Computed values

Task: estimate the r²SCAN+rVV10 with independent particles and HSE06's gap result for Ca2VN3 (C2/c).
Answer: electronic permittivity by independent particles 6.35, Abbe number 7.9, spread of the onset of absorption between polarisations 0.14 eV, limiting solar efficiency of a film 500 nm thick 6.4 % and absorption coefficient at 589 nm 0.00 per μm

Q: What does r²SCAN+rVV10 with independent particles and HSE06's gap give for SnSbSe2Cl (R3m)?
A: The electronic permittivity by independent particles is 14.46, the spread of the onset of absorption between polarisations is 0.00 eV and the absorption coefficient at 589 nm is 28.24 per μm.

Q: What does r²SCAN with independent particles and HSE06's gap give for TaKRb2OS3 (Cm) (gap: HSE06, wavelength: 1064, thickness: 500)?
A: The electronic permittivity by independent particles is 3.89.

Q: What does r²SCAN with independent particles and r²SCAN's gap give for SrSb (P6_3/mmc) (gap: own, wavelength: 589, thickness: 500)?
A: The electronic permittivity by independent particles is 11.13.